DFT results

crystal & symmetry & functional & volume of the unit cell (hexagonal axes) [Å³] & number of atoms in the cell \\
\hline
HfCuPd$_{3}$Zn & R3m, No. 160 & HSE03+SOC & 283.9 & 18 \\